Simulation summary

| crystal | space group | functional | remark | result |
|---|---|---|---|---|
| Zr-Mn-In-Bi compound Zr6MnInBi | P-6, #174 | r2SCAN-L | - | volume of the conventional unit cell (Z = 1) 197.8 Å³ |
| Fe4PtNi5 | P2/m | SevenNet-0 (machine-learned potential) | - | cell volume (10 atoms) 117.1 Å³ |
| ordered BeTe0.5Se0.5 | I-42d, #122 | HSE06+D3 | - | conventional cell volume (16 atoms) 299.0 Å³ |
| Mn-Pt-Ni compound MnPtNi | P3m1, #156 | MACE-MPA-0 (machine-learned potential) | not the ground state | volume of the conventional unit cell (3 atoms) 41.33 Å³ |
| AlBN2 | R3m | DFT-LDA | - | unit cell volume (hexagonal axes) 95.61 Å³; number of atoms in the cell 12 |
| Ag-Cu compound AgCu | I41/amd, #141 | DFT (PBEsol) | - | volume of the unit cell 112.7 Å³; number of formula units Z 4; volume per atom 14.09 Å³ |
| ordered Mg0.8Cd0.2O | I4/m, #87 | PET-MAD-S 1.6 (machine-learned potential) | - | unit cell volume 202.7 Å³; number of atoms in the cell 20 |
| calcium silver phosphide (CaAgP) | P63/mmc, #194 | DFT (PBEsol) | - | cell volume V 121.2 Å³; number of formula units Z 2 |
| zinc cadmium sulfide (ZnCd7S8) | Cm, #8 | DFT (PBEsol) | - | unit cell volume 769.9 Å³; number of formula units Z 2 |
| face-centered cubic Ag | - | DFT (PBE) | - | conventional cell volume (4 atoms) 71.44 Å³ |
| Au5Pd | P4/mmm | r2SCAN meta-GGA | - | volume of the conventional unit cell (Z = 1) 102.5 Å³ |
| rhodium tin silicide (Rh16Sn6Si7) | Fm-3m, #225 | r2SCAN meta-GGA | - | unit cell volume 1724 Å³; number of atoms in the cell 116 |
| zirconium nickel silicide (ZrNi6Si4) | P-6m2, #187 | HSE06 hybrid DFT | - | volume of the unit cell (11 atoms) 131.6 Å³ |
| Na2YSbSe4 | P2/m, #10 | MACE-MPA-0+D3(BJ) (machine-learned potential) | - | unit cell volume (8 atoms) 198.8 Å³ |
| Au2(O2)F6 | P-1, #2 | r2SCAN meta-GGA | - | conventional cell volume (60 atoms) 900.0 Å³ |
| ruthenium chromium antimonide (Ru2CrSb) | Fm-3m, #225 | r2SCAN meta-GGA | - | cell volume V (Z = 4) 239.2 Å³ |
| Sr2ZrSe4 | P2/c | r2SCAN meta-GGA | - | unit cell volume 803.6 Å³; number of atoms in the cell 28 |
| Fe-Pt-Pd compound FePt2Pd | Pmmm, #47 | vdW-DF-cx | - | cell volume 57.24 Å³; number of formula units Z 1 |
| NiIn2GeO6 | P21/c, #14 | r2SCAN+U | - | conventional cell volume (20 atoms) 209.6 Å³ |
| Cu5Si | R32 | r2SCAN meta-GGA | - | cell volume V (hexagonal axes, Z = 3) 207.2 Å³; volume per atom 11.51 Å³ |
| tantalum vanadium carbide (Ta2VC3) | P4/nmm, #129 | PET-OMat-S (machine-learned potential) | - | conventional cell volume 127.6 Å³; number of atoms in the cell 12 |
| cubic Laves phase LaAl2 | Fd-3m, #227 | DFT (PBE) | - | unit cell volume 541.0 Å³; number of atoms in the cell 24 |
| barium strontium ruthenium selenide (Ba2SrRuSe6) | R-3, #148 | r2SCAN meta-GGA | doubtful | unit cell volume (hexagonal axes) 892.8 Å³; number of formula units Z 3; volume per atom 29.76 Å³ |
| strontium chromium ruthenium oxide (Sr2CrRuO6) | R-3, #148 | DFT (PBE) | - | unit-cell volume (hexagonal axes) 356.4 Å³; number of atoms in the cell 30 |
| fcc Ca | Fm-3m | r2SCAN meta-GGA | - | conventional cell volume (4 atoms) 172.6 Å³ |
| WMoGeSi3 | Amm2, #38 | PET-OMAD-S (machine-learned potential) | - | unit cell volume 164.4 Å³; number of formula units Z 2 |
| Fe3Co3Ni2 | Pmmm | optB88-vdW | - | unit cell volume 89.30 Å³; number of formula units Z 1 |
| ordered Ge0.5Sn0.5S1.5Te0.5 | P3m1, #156 | rVV10 | - | cell volume 143.1 Å³; number of atoms in the cell 6 |
| scheelite-type NaIO4 | I41/a | r2SCAN meta-GGA | - | volume of the unit cell 334.6 Å³; number of formula units Z 4; volume per atom 13.94 Å³ |
| CaSn2As2 | R-3m | r2SCAN meta-GGA | - | unit cell volume (hexagonal axes, Z = 3) 396.6 Å³ |
| Y4O4I3Br | Cm, #8 | r2SCAN+D3(BJ) | - | conventional cell volume 602.9 Å³; number of formula units Z 2; volume per atom 25.12 Å³ |
| calcium zirconium fluoride (Ca2ZrF8) | I-42m, #121 | r2SCAN meta-GGA | - | unit cell volume 303.4 Å³; number of atoms in the cell 22 |